Simulation summary

Cs2TeBr4I2 (C2/m) by r2SCAN meta-GGA -> unit cell volume 737.3 Å³, number of atoms in the cell 18
ZnGeWO6 (P-31c) by r2SCAN meta-GGA -> unit cell volume (18 atoms) 182.6 Å³
C7H6BrN3O4S2 (P1) by r²SCAN+D3(BJ)-ATM -> unit cell volume 263.3 Å³, number of formula units Z 1, volume per atom 11.45 Å³
Li2PbGeSe2S2 (Fmm2) by DFT-LDA -> unit cell volume (Z = 4) 669.1 Å³, volume per atom 20.91 Å³
RbScTa2O7 (I-4m2) by r2SCAN meta-GGA -> unit cell volume 287.5 Å³, number of atoms in the cell 22, volume per atom 13.07 Å³
TlCuO (I4/m) by r²SCAN+U -> unit cell volume 481.9 Å³, number of atoms in the cell 24
cubic yttrium hydride oxide (F-43m) by r2SCAN meta-GGA -> unit cell volume 147.0 Å³, number of formula units Z 4
arsenic trioxide (R3m) by HSE06+D3 -> unit cell volume (hexagonal axes, Z = 3) 276.9 Å³
MgHgSe2 (P3m1) by WC -> unit cell volume 224.4 Å³, number of formula units Z 2
SrMo2SnAs6 (P-1) by r2SCAN meta-GGA -> unit cell volume 438.6 Å³, number of formula units Z 2, volume per atom 21.93 Å³
HfZrGe2Se8 (C222) by DFT (PBEsol) -> unit cell volume 651.7 Å³, number of formula units Z 2, volume per atom 27.15 Å³
matlockite-type BaFCl by PET-OMAD-S (machine-learned potential) -> unit cell volume 136.1 Å³, number of formula units Z 2
RbLiTa2O6 (R32) by MACE-MPA-0 (machine-learned potential) -> unit cell volume (hexagonal axes) 383.7 Å³, number of formula units Z 3
Mg2La4IrRh5Ga8 (Fmm2) by r2SCAN meta-GGA -> unit cell volume 1566 Å³, number of formula units Z 4
HgZnGaSb2 (P2/m) by DFT (PBE) -> unit cell volume (5 atoms) 133.7 Å³
Rh2SnAs (Pmn21) by r2SCAN meta-GGA -> unit cell volume 135.4 Å³, number of formula units Z 2
La2Ir2Pt4Zn (C2/m) by DFT (PBEsol) -> unit cell volume 329.1 Å³, number of atoms in the cell 18
Al8PAs6Sb (R3m) by r2SCAN meta-GGA -> unit cell volume (hexagonal axes) 1120 Å³, number of formula units Z 3
Ag7Al (P-1) by EAM (force field) -> unit cell volume (8 atoms) 135.7 Å³, volume per atom 16.97 Å³
MnFe2Co2 (C2/m) by PET-OMat-S (machine-learned potential) -> unit cell volume 108.3 Å³, number of formula units Z 2, volume per atom 10.83 Å³
Ca2ZnSe2S (Cmc21) by HSE06 hybrid DFT -> unit cell volume 670.1 Å³, number of atoms in the cell 24
Mg2Y3Al (P-3m1) by r²SCAN-L -> unit cell volume (Z = 1) 152.7 Å³
RbNaCeS3 (P2_1/m) by r²SCAN+rVV10 -> unit cell volume 322.2 Å³, number of atoms in the cell 12, volume per atom 26.85 Å³
HfTe (P-6m2) by r²SCAN+D4 -> unit cell volume (Z = 1) 46.52 Å³